Computed values

At the r²SCAN level, LuGe (Cmcm) shows a ΔHf of -0.88 eV atom⁻¹.
At the HSE06 level, ZrMoSe2Te2 (#156) (remark: doubtful: it includes the strain energy of another functional's geometry) shows a ΔHf of -0.69 eV atom⁻¹.
At the PET-OMat-S (machine-learned potential) level, TiWMoCo (#44) shows a ΔHf of 0.00 eV atom⁻¹.
According to r2SCAN+rVV10, Y3ZrSb4 (#65) has a ΔHf of -1.23 eV atom⁻¹.
At the r²SCAN level, YCuOS (#129) shows a ΔHf of -2.25 eV atom⁻¹.
According to r2SCAN+SOC, In6N2P2SbAs (#1) (remark: doubtful: it includes the strain energy of another functional's geometry) has a ΔHf of -0.13 eV atom⁻¹.
According to r2SCAN+U, Na2NiCl2F2 (#12) has a ΔHf of -2.16 eV atom⁻¹.
At the r2SCAN+rVV10 level, Rb4ZrS4 (#137) shows a ΔHf of -1.59 eV atom⁻¹.
According to LAK, Sc6CN2 (#12) (remark: doubtful: it includes the strain energy of another functional's geometry) has a ΔHf of -1.09 eV atom⁻¹.
According to r²SCAN, La2EuB2N4 (#71) has a ΔHf of -1.42 eV atom⁻¹.
At the r²SCAN level, Fe5O8 (#216) shows a ΔHf of -1.46 eV atom⁻¹.
At the rSCAN level, Y4ZnAl3 (#123) (remark: doubtful: it includes the strain energy of another functional's geometry) shows a ΔHf of -0.47 eV atom⁻¹.